Calculated properties

r2SCAN+rVV10 run on MgCdS2 (space group Pmn21) finished: total spin moment per formula unit = 0.00 μB
HSEsol run on Ta3Co7MoAl (space group P3m1, #156) (remark: another spin order may be lower) finished: total spin moment = 13.81 μB per formula unit
r2SCAN run on ZnFe2ReO6 (space group R3, #146) finished: total magnetic moment = 0.00 μB per formula unit
r2SCAN+U run on MgMnO2 (space group C2/c) finished: magnetic moment = 0.00 μB/formula unit
r2SCAN run on LiTl3F6 (space group R-3m) finished: net moment = 0.00 μB per formula unit
r2SCAN run on Ni5Si (space group Cmmm, #65) finished: net moment = 1.85 μB/formula unit
r2SCAN+rVV10 run on LaGeP2 (space group P4/mbm, #127) finished: total spin moment = 0.00 μB per formula unit
r2SCAN run on Sc2Os (space group I4/mcm, #140) finished: net magnetic moment per formula unit = 0.00 μB
r2SCAN+rVV10 run on CuPt-ordered GaAlAs2 (space group R3m) finished: total spin moment = 0.00 μB/formula unit
HSE06 run on Li2MgCl4 (space group Imma, #74) finished: total spin moment = 0.00 μB per formula unit
r2SCAN run on Sr3LuAlO6 (space group R-3c, #167) finished: net magnetic moment = 0.00 μB per formula unit
r2SCAN run on CuAlSnS4 (space group P4122) finished: total magnetic moment per formula unit = 0.00 μB